DFT results

monoclinic C<sub>6</sub>H<sub>5</sub>N<sub>2</sub>O<sub>6</sub>Rb in P2<sub>1</sub>/c by r2SCAN+rVV10 => m<sub>e</sub>* 13.00 m_0
Ba2SiTe4 in P21/m by r2SCAN+rVV10 (remark: without LO-TO splitting) => ω<sub>max</sub>(Γ) 363 cm⁻¹
Hg(PF6)I in P1 by r2SCAN+rVV10 => exfoliation energy per unit area 24.4 meV/Å², energy cost per atom of exfoliating a layer 66 meV per atom, exfoliation energy without layer relaxation 38.3 meV/Å², vacuum potential jump across the isolated layer 2.76 eV
Sr3Lu2O6 in I4/mmm, (103) surface, ending in Sr over 2 O by r2SCAN => computed surface band gap 1.78 eV
tetragonal MnReAl in I4mm by r2SCAN => DOS near E<sub>F</sub> (about ±0.4 eV) 0.566 states/eV per atom, energy of mixing ΔE<sub>mix</sub> (reference states: Mn<sub>2</sub>Al and Re<sub>2</sub>Al, both in space group I4/mmm) -0.081 meV per atom
brannerite-type cadmium metavanadate in C2/m, point defect F<sub>O</sub>, Wyck. 4i, x/a = 0.33, y/b = 0, z/c = 0.87 by r2SCAN with HSE06 band edges (remark: further charges may be stable) => number of unpaired electrons in the +1 charge state 0.00, number of unpaired electrons in the 0 charge state 1
hexagonal Hf<sub>4</sub>ZnSnN<sub>2</sub> in P-6m2 by PBEsol => DOS near E<sub>F</sub> (about ±0.4 eV) 0.355 states/eV per atom
monoclinic La<sub>2</sub>Au in C2/m by r2SCAN => R(450 nm) 64 %, R(550 nm) 69 %, R(633 nm) 70 %, R(650 nm) 70 %
cubic Y<sub>6</sub>MgS<sub>8</sub> in Fm-3m by r2SCAN => average interband contribution to Im(ε) in the 800–2500 nm range 0.83
bixbyite indium sesquioxide, N<sub>O</sub>-Ga<sub>In</sub> complex by r2SCAN => E<sub>b</sub> (positive if bound) for Ga<sub>In</sub><sup>0</sup> + N<sub>O</sub><sup>+3</sup> ⇌ (Ga<sub>In</sub>–N<sub>O</sub>)<sup>+3</sup> 0.89 eV, E<sub>b</sub> (positive if bound) for Ga<sub>In</sub><sup>0</sup> + N<sub>O</sub><sup>+2</sup> ⇌ (Ga<sub>In</sub>–N<sub>O</sub>)<sup>+2</sup> 0.91 eV, E<sub>b</sub> (positive if bound) for Ga<sub>In</sub><sup>0</sup> + N<sub>O</sub><sup>+1</sup> ⇌ (Ga<sub>In</sub>–N<sub>O</sub>)<sup>+1</sup> 0.56 eV, E<sub>b</sub> (positive if bound) for Ga<sub>In</sub><sup>0</sup> + N<sub>O</sub><sup>0</sup> ⇌ (Ga<sub>In</sub>–N<sub>O</sub>)<sup>0</sup> 0.11 eV, E<sub>b</sub> (positive if bound) for Ga<sub>In</sub><sup>0</sup> + N<sub>O</sub><sup>-1</sup> ⇌ (Ga<sub>In</sub>–N<sub>O</sub>)<sup>-1</sup> -0.01 eV
hexagonal Hf<sub>6</sub>Sn<sub>2</sub>P in P-62m by r2SCAN => number of electrons in occupied 3p states per P atom 3.6, centroid of the occupied P 3p PDOS (E<sub>F</sub> = 0) -4.89 eV
hexagonal PuMnGe in P6<sub>3</sub>/mmc by r2SCAN => average interband contribution to Im(ε) in the 800–2500 nm range 25